With Stillinger-Weber (force field), we obtain for cubic Zn<sub>3</sub>CdS<sub>4</sub> in P-43m, cubic a conventional cell volume of 168.6 Å³, a number of formula units Z of 1 and a volume per atom of 21.08 Å³.
With HSE, we obtain for tetragonal Pd<sub>2</sub>ZrSc<sub>3</sub> in P4/mmm, tetragonal a unit cell volume (6 atoms) of 119.7 Å³ and a volume per atom of 19.94 Å³.
Calculations on hexagonal SnScN in P-6m2, hexagonal with HSE yield a volume of the conventional unit cell of 104.6 Å³, a number of atoms in the cell of 6 and a volume per atom of 17.43 Å³.
With HSE, we obtain for LiZnHB2O5 in P1 a unit cell volume (Z = 1) of 102.0 Å³ and a volume per atom of 10.20 Å³.
With r²SCAN, we obtain for hexagonal Ag<sub>3</sub>Cu<sub>3</sub>La<sub>2</sub>Sr in P-62m, hexagonal a unit cell volume of 209.6 Å³ and a number of formula units Z of 1.
Calculations on tetragonal SnCdO<sub>2</sub> in I4mm, tetragonal with GGA-PBEsol yield a cell volume V (Z = 2) of 144.0 Å³.
With HSE06+D3(BJ), we obtain for triclinic AuSH in P-1, triclinic a unit cell volume (6 atoms) of 108.1 Å³ and a volume per atom of 18.02 Å³.
With vdW-DF-cx, we obtain for tetragonal PdAu<sub>2</sub>Cr in P4/mmm, tetragonal a unit-cell volume of 63.00 Å³ and a number of atoms in the cell of 4.
With HSE12s, we obtain for rhombohedral In<sub>3</sub>Sc<sub>4</sub>N<sub>7</sub> in R3m, rhombohedral a cell volume (hexagonal axes, Z = 3) of 491.7 Å³.
Calculations on monoclinic Al<sub>2</sub>Ga<sub>5</sub>In<sub>3</sub>P<sub>6</sub>As<sub>4</sub> in C2, monoclinic with PET-OMAD-S (machine-learned potential) yield a conventional cell volume of 908.1 Å³ and a number of formula units Z of 2.
Calculations on trigonal MoNbS<sub>3</sub>Se in P3m1, trigonal with r²SCAN+D3(BJ) yield a cell volume V (6 atoms) of 115.6 Å³.
With HSE06+D3(BJ), we obtain for trigonal Sn<sub>2</sub>WS<sub>5</sub>Te in P3m1, trigonal a unit cell volume of 183.7 Å³ and a number of atoms in the cell of 9.
Calculations on monoclinic Cu<sub>2</sub>AgLi<sub>3</sub>P<sub>2</sub>S<sub>8</sub> in C2, monoclinic with r²SCAN yield a unit cell volume (Z = 2) of 607.1 Å³.
With r²SCAN, we obtain for cubic RuNb<sub>15</sub> in Pm-3m, cubic a volume of the unit cell (Z = 1) of 282.6 Å³ and a volume per atom of 17.66 Å³.
With r²SCAN, we obtain for MgGa2SiN4 in I-42m a unit-cell volume (16 atoms) of 175.2 Å³.
Calculations on monoclinic Ir<sub>2</sub>Y<sub>4</sub>Li<sub>3</sub>I<sub>6</sub> in Pm, monoclinic with r²SCAN+rVV10 yield a unit cell volume (Z = 1) of 439.5 Å³.
Calculations on triclinic C<sub>8</sub>H<sub>14</sub>O<sub>4</sub> in P1, triclinic with rVV10 yield a cell volume of 210.4 Å³ and a number of atoms in the cell of 26.
With r²SCAN, we obtain for monoclinic La<sub>3</sub>O<sub>7</sub>As in C2/m, monoclinic a cell volume V (Z = 12) of 2211 Å³.
Calculations on tetragonal HfPbBa<sub>2</sub>O<sub>6</sub> in P4/mmm, tetragonal with r²SCAN yield a conventional cell volume of 151.2 Å³, a number of formula units Z of 1 and a volume per atom of 15.12 Å³.
Calculations on tetragonal In<sub>3</sub>TiZr<sub>4</sub> in I4/mmm, tetragonal with GGA-PBEsol yield a volume of the unit cell (16 atoms) of 332.5 Å³.
Calculations on orthorhombic Ti<sub>2</sub>HfN in Cmmm, orthorhombic with r²SCAN yield a unit cell volume (Z = 2) of 118.6 Å³.
Calculations on orthorhombic Cr<sub>2</sub>FeCl<sub>6</sub> in Pnnm, orthorhombic with r²SCAN+U yield a cell volume V (Z = 2) of 405.4 Å³.
With GGA-PBE, we obtain for monoclinic AlScGaInO<sub>6</sub> in Cm, monoclinic a unit cell volume of 245.1 Å³ and a number of formula units Z of 2.
With PET-OMat-S (machine-learned potential), we obtain for tetragonal Al<sub>2</sub>SSe<sub>2</sub> in I4<sub>1</sub>md, tetragonal a volume of the conventional unit cell (Z = 4) of 562.7 Å³.